Computed values

a symmetry test for piezoelectricity gives BiMg2VO6 (Cmcm) an abs(d_33) of 0.0 pC/N, a max. k_t² of 0.0 %, a largest d_33 over all crystal orientations of 0.0 pC/N, a piezoelectric coefficient e_33 along the direction of its maximum of 0.00 C/m², a largest thin-film transverse piezoelectric coefficient e31,f of 0.00 C/m² and a maximum longitudinal piezoelectric voltage coefficient of 0 mV m/N.